DFT results

Q: What does r²SCAN give for orthorhombic MgCu<sub>2</sub>Ag (#59)?
A: The formation energy relative to the convex hull is 87 meV per atom, the E<sub>coh</sub> per atom is 3.11 eV per atom, the density of states at the Fermi energy is 0.27 per eV per atom, the band value of the electronic specific heat coefficient is 2.52 mJ/(mol K²) and the mass density is 7.43 g/cm^3.

Task: estimate the r²SCAN+rVV10 result for rhombohedral RhS<sub>2</sub>Br<sub>12</sub> (#166).
Answer: formation energy relative to the convex hull 67 meV per atom, E<sub>coh</sub> per atom 2.10 eV per atom, density of states at the Fermi energy 0.58 per eV per atom, band value of the electronic specific heat coefficient 20.4 mJ/(mol K²) and mass density 3.62 g/cm^3